Q: What does PET-MAD-S 1.6 (machine-learned potential) give for rock-salt TlI?
A: The unit cell volume is 348.8 Å³ and the number of formula units Z is 4.

Task: estimate the DFT-PBEsol result for ordered GaSe$_{0.25}$S$_{0.75}$ [Cmmm].
Answer: unit cell volume (16 atoms) 289.2 Å³ and volume per atom 18.08 Å³

Task: estimate the PET-OMAD-S+D3(BJ) (machine-learned potential) result for Ga$_2$SSe [P$\bar{6}$m2].
Answer: unit cell volume 171.6 Å³ and number of formula units Z 2

Task: estimate the DFT-PBE result for Fe$_{16}$Zr$_6$Si$_7$ [Fm$\bar{3}$m].
Answer: unit cell volume (Z = 4) 1499 Å³

Task: estimate the DFT-r2SCAN result for Zn$_2$NF [I4$_1$/amd].
Answer: unit cell volume 176.3 Å³ and number of formula units Z 4

Q: What does PET-MAD-S 1.6 (machine-learned potential) give for WGe$_2$ [Pnma]?
A: The unit cell volume is 187.9 Å³ and the number of atoms in the cell is 12.

Task: estimate the DFT-r2SCAN result for ordered Ba$_{0.6}$Ca$_{0.4}$O [P$\bar{3}$m1].
Answer: unit cell volume (10 atoms) 177.3 Å³

Task: estimate the DFT-PBE result for W3Ni [Pm-3m].
Answer: unit cell volume (4 atoms) 59.54 Å³ and volume per atom 14.88 Å³

Task: estimate the PET-MAD-S 1.6 (machine-learned potential) result for In3AlGa2As3Sb3 [P31m].
Answer: unit cell volume 345.1 Å³, number of formula units Z 1 and volume per atom 28.76 Å³

Q: What does DFT-r2SCAN give for ZrSnO$_3$ [R3m]?
A: The unit cell volume (hexagonal axes) is 220.3 Å³, the number of formula units Z is 3 and the volume per atom is 14.69 Å³.

Task: estimate the r2SCAN0 result for alpha-Ti.
Answer: unit cell volume 34.30 Å³, number of atoms in the cell 2 and volume per atom 17.15 Å³

Q: What does AM05 give for TiSn [P63/mmc]?
A: The unit cell volume is 85.34 Å³ and the number of atoms in the cell is 4.